Ca2CoSi2 (C2/m); DFT (r2SCAN) (remark: metallic, and in good metals electrons carry most of the heat); ratio of bulk modulus to shear modulus: 1.34; speed of longitudinal sound waves: 6.01 km/s; vt: 3.68 km/s; Debye-averaged speed of sound: 4.06 km/s; Debye temperature TD: 446 K; lower limit of lattice thermal conductivity: 1.0 W m-1 K-1
Ag2HgSnTeSe3 (Cm); r2SCAN+rVV10; ratio of bulk modulus to shear modulus: 3.37; speed of longitudinal sound waves: 2.91 km/s; vt: 1.34 km/s; Debye-averaged speed of sound: 1.51 km/s; Debye temperature TD: 147 K; lower limit of lattice thermal conductivity: 0.33 W m-1 K-1
ScPt3Ga3 (R-3, no. 148); DFT (r2SCAN) (remark: metallic, and in good metals electrons carry most of the heat); ratio of bulk modulus to shear modulus: 2.45; speed of longitudinal sound waves: 4.40 km/s; vt: 2.26 km/s; Debye-averaged speed of sound: 2.54 km/s; Debye temperature TD: 296 K; lower limit of lattice thermal conductivity: 0.77 W m-1 K-1
BaH4I2O10·2H2O (C2/c); DFT (r2SCAN); ratio of bulk modulus to shear modulus: 2.41; speed of longitudinal sound waves: 4.04 km/s; vt: 2.09 km/s; Debye-averaged speed of sound: 2.34 km/s; Debye temperature TD: 318 K; lower limit of lattice thermal conductivity: 0.96 W m-1 K-1
La4Cu2Ag5 (P2/m, no. 10); DFT (r2SCAN) (remark: metallic, and in good metals electrons carry most of the heat); ratio of bulk modulus to shear modulus: 4.46; speed of longitudinal sound waves: 3.19 km/s; vt: 1.33 km/s; Debye-averaged speed of sound: 1.50 km/s; Debye temperature TD: 153 K; lower limit of lattice thermal conductivity: 0.38 W m-1 K-1
Ag8Au2Sn (C2/m, no. 12); DFT (r2SCAN) (remark: metallic, and in good metals electrons carry most of the heat); ratio of bulk modulus to shear modulus: 4.18; speed of longitudinal sound waves: 3.44 km/s; vt: 1.47 km/s; Debye-averaged speed of sound: 1.66 km/s; Debye temperature TD: 189 K; lower limit of lattice thermal conductivity: 0.52 W m-1 K-1
VWCrMn (F-43m, no. 216); DFT (r2SCAN) (remark: metallic, and in good metals electrons carry most of the heat); ratio of bulk modulus to shear modulus: 1.49; speed of longitudinal sound waves: 5.80 km/s; vt: 3.46 km/s; Debye-averaged speed of sound: 3.83 km/s; Debye temperature TD: 486 K; lower limit of lattice thermal conductivity: 1.3 W m-1 K-1
Ca4Au5In (P4/mmm, no. 123); DFT (r2SCAN) (remark: metallic, and in good metals electrons carry most of the heat); ratio of bulk modulus to shear modulus: 3.55; speed of longitudinal sound waves: 2.95 km/s; vt: 1.34 km/s; Debye-averaged speed of sound: 1.51 km/s; Debye temperature TD: 158 K; lower limit of lattice thermal conductivity: 0.39 W m-1 K-1
Ni2RhPt3 (P4/mmm, no. 123); DFT (r2SCAN) (remark: metallic, and in good metals electrons carry most of the heat); ratio of bulk modulus to shear modulus: 2.21; speed of longitudinal sound waves: 4.88 km/s; vt: 2.59 km/s; Debye-averaged speed of sound: 2.90 km/s; Debye temperature TD: 361 K; lower limit of lattice thermal conductivity: 0.98 W m-1 K-1
Y2AlSiC (P21/m); DFT (r2SCAN) (remark: metallic, and in good metals electrons carry most of the heat); ratio of bulk modulus to shear modulus: 1.56; speed of longitudinal sound waves: 6.38 km/s; vt: 3.75 km/s; Debye-averaged speed of sound: 4.15 km/s; Debye temperature TD: 458 K; lower limit of lattice thermal conductivity: 1.1 W m-1 K-1
Co5Ga6 (Immm, no. 71); DFT (r2SCAN) (remark: metallic, and in good metals electrons carry most of the heat); ratio of bulk modulus to shear modulus: 1.93; speed of longitudinal sound waves: 5.45 km/s; vt: 3.02 km/s; Debye-averaged speed of sound: 3.36 km/s; Debye temperature TD: 433 K; lower limit of lattice thermal conductivity: 1.2 W m-1 K-1
Pr2AuP3 (Pnma, no. 62); DFT (r2SCAN) (remark: metallic, and in good metals electrons carry most of the heat); ratio of bulk modulus to shear modulus: 1.91; speed of longitudinal sound waves: 4.35 km/s; vt: 2.41 km/s; Debye-averaged speed of sound: 2.69 km/s; Debye temperature TD: 284 K; lower limit of lattice thermal conductivity: 0.64 W m-1 K-1
Al4GeO8 (C2/m, no. 12); DFT (r2SCAN); ratio of bulk modulus to shear modulus: 1.76; speed of longitudinal sound waves: 9.22 km/s; vt: 5.24 km/s; Debye-averaged speed of sound: 5.82 km/s; Debye temperature TD: 808 K; lower limit of lattice thermal conductivity: 2.4 W m-1 K-1
ScRh5Zn4 (P4/mmm); DFT (r2SCAN) (remark: metallic, and in good metals electrons carry most of the heat); ratio of bulk modulus to shear modulus: 2.34; speed of longitudinal sound waves: 5.42 km/s; vt: 2.82 km/s; Debye-averaged speed of sound: 3.16 km/s; Debye temperature TD: 391 K; lower limit of lattice thermal conductivity: 1.1 W m-1 K-1
shandite Rh3Sn2S2 (R-3m, no. 166); DFT (r2SCAN) (remark: metallic, and in good metals electrons carry most of the heat); ratio of bulk modulus to shear modulus: 2.14; speed of longitudinal sound waves: 4.85 km/s; vt: 2.60 km/s; Debye-averaged speed of sound: 2.91 km/s; Debye temperature TD: 331 K; lower limit of lattice thermal conductivity: 0.82 W m-1 K-1
La3NiGeS7 (P1); DFT (r2SCAN); ratio of bulk modulus to shear modulus: 2.23; speed of longitudinal sound waves: 4.68 km/s; vt: 2.48 km/s; Debye-averaged speed of sound: 2.77 km/s; Debye temperature TD: 290 K; lower limit of lattice thermal conductivity: 0.67 W m-1 K-1
PtRhO4 (P2/m, no. 10); DFT (r2SCAN) (remark: metallic, and in good metals electrons carry most of the heat); ratio of bulk modulus to shear modulus: 2.36; speed of longitudinal sound waves: 6.16 km/s; vt: 3.20 km/s; Debye-averaged speed of sound: 3.59 km/s; Debye temperature TD: 486 K; lower limit of lattice thermal conductivity: 1.5 W m-1 K-1
VPd2Au2 (I4/mmm, no. 139); DFT (r2SCAN) (remark: metallic, and in good metals electrons carry most of the heat); ratio of bulk modulus to shear modulus: 3.76; speed of longitudinal sound waves: 3.97 km/s; vt: 1.76 km/s; Debye-averaged speed of sound: 1.99 km/s; Debye temperature TD: 236 K; lower limit of lattice thermal conductivity: 0.66 W m-1 K-1
Ba2Sr2La2Cu6O13 (Fmm2, no. 42); DFT (r2SCAN); ratio of bulk modulus to shear modulus: 2.29; speed of longitudinal sound waves: 5.34 km/s; vt: 2.80 km/s; Debye-averaged speed of sound: 3.14 km/s; Debye temperature TD: 386 K; lower limit of lattice thermal conductivity: 1.0 W m-1 K-1
Ca6CoN5 (P63/mcm); DFT (r2SCAN); ratio of bulk modulus to shear modulus: 2.09; speed of longitudinal sound waves: 6.70 km/s; vt: 3.62 km/s; Debye-averaged speed of sound: 4.04 km/s; Debye temperature TD: 469 K; lower limit of lattice thermal conductivity: 1.2 W m-1 K-1
Sr3MgGeN4 (Pnna, no. 52); DFT (r2SCAN); ratio of bulk modulus to shear modulus: 1.81; speed of longitudinal sound waves: 5.46 km/s; vt: 3.08 km/s; Debye-averaged speed of sound: 3.43 km/s; Debye temperature TD: 402 K; lower limit of lattice thermal conductivity: 1.0 W m-1 K-1
V3WMn2 (P4/mmm, no. 123); DFT (r2SCAN) (remark: metallic, and in good metals electrons carry most of the heat); ratio of bulk modulus to shear modulus: 1.25; speed of longitudinal sound waves: 5.42 km/s; vt: 3.37 km/s; Debye-averaged speed of sound: 3.72 km/s; Debye temperature TD: 462 K; lower limit of lattice thermal conductivity: 1.2 W m-1 K-1
Sr21In8Pb7 (Fm-3m); DFT (r2SCAN) (remark: metallic, and in good metals electrons carry most of the heat); ratio of bulk modulus to shear modulus: 1.71; speed of longitudinal sound waves: 3.19 km/s; vt: 1.83 km/s; Debye-averaged speed of sound: 2.03 km/s; Debye temperature TD: 180 K; lower limit of lattice thermal conductivity: 0.34 W m-1 K-1
Pd2CuIn4 (R-3m, no. 166); DFT (r2SCAN) (remark: metallic, and in good metals electrons carry most of the heat); ratio of bulk modulus to shear modulus: 5.96; speed of longitudinal sound waves: 3.51 km/s; vt: 1.30 km/s; Debye-averaged speed of sound: 1.47 km/s; Debye temperature TD: 160 K; lower limit of lattice thermal conductivity: 0.45 W m-1 K-1
Sr2CuAl2 (Immm); DFT (r2SCAN) (remark: metallic, and in good metals electrons carry most of the heat); ratio of bulk modulus to shear modulus: 1.58; speed of longitudinal sound waves: 4.28 km/s; vt: 2.51 km/s; Debye-averaged speed of sound: 2.78 km/s; Debye temperature TD: 278 K; lower limit of lattice thermal conductivity: 0.59 W m-1 K-1
HfZrTiNi2Pd2As4 (Pm, no. 6); DFT (r2SCAN) (remark: metallic, and in good metals electrons carry most of the heat); ratio of bulk modulus to shear modulus: 2.32; speed of longitudinal sound waves: 5.08 km/s; vt: 2.66 km/s; Debye-averaged speed of sound: 2.97 km/s; Debye temperature TD: 347 K; lower limit of lattice thermal conductivity: 0.89 W m-1 K-1
SrMg2Al (Cmcm, no. 63); DFT (r2SCAN) (remark: metallic, and in good metals electrons carry most of the heat); ratio of bulk modulus to shear modulus: 1.40; speed of longitudinal sound waves: 5.12 km/s; vt: 3.10 km/s; Debye-averaged speed of sound: 3.42 km/s; Debye temperature TD: 338 K; lower limit of lattice thermal conductivity: 0.69 W m-1 K-1
Ti3Au4Al2 (P-3m1); DFT (r2SCAN) (remark: metallic, and in good metals electrons carry most of the heat); ratio of bulk modulus to shear modulus: 4.70; speed of longitudinal sound waves: 4.12 km/s; vt: 1.68 km/s; Debye-averaged speed of sound: 1.90 km/s; Debye temperature TD: 221 K; lower limit of lattice thermal conductivity: 0.64 W m-1 K-1
HfZrTiIr (Imm2, no. 44); DFT (r2SCAN) (remark: metallic, and in good metals electrons carry most of the heat); ratio of bulk modulus to shear modulus: 2.29; speed of longitudinal sound waves: 4.42 km/s; vt: 2.32 km/s; Debye-averaged speed of sound: 2.59 km/s; Debye temperature TD: 293 K; lower limit of lattice thermal conductivity: 0.72 W m-1 K-1
MoPt2Ge2Si (Pmc21); DFT (r2SCAN) (remark: metallic, and in good metals electrons carry most of the heat); ratio of bulk modulus to shear modulus: 2.16; speed of longitudinal sound waves: 5.08 km/s; vt: 2.72 km/s; Debye-averaged speed of sound: 3.04 km/s; Debye temperature TD: 362 K; lower limit of lattice thermal conductivity: 0.94 W m-1 K-1
LaAg2Sn (Fm-3m, no. 225); DFT (r2SCAN) (remark: metallic, and in good metals electrons carry most of the heat); ratio of bulk modulus to shear modulus: 3.84; speed of longitudinal sound waves: 3.43 km/s; vt: 1.51 km/s; Debye-averaged speed of sound: 1.70 km/s; Debye temperature TD: 177 K; lower limit of lattice thermal conductivity: 0.44 W m-1 K-1
Y2RhIr3Ga4 (P-4m2, no. 115); DFT (r2SCAN) (remark: metallic, and in good metals electrons carry most of the heat); ratio of bulk modulus to shear modulus: 4.87; speed of longitudinal sound waves: 4.27 km/s; vt: 1.72 km/s; Debye-averaged speed of sound: 1.94 km/s; Debye temperature TD: 221 K; lower limit of lattice thermal conductivity: 0.63 W m-1 K-1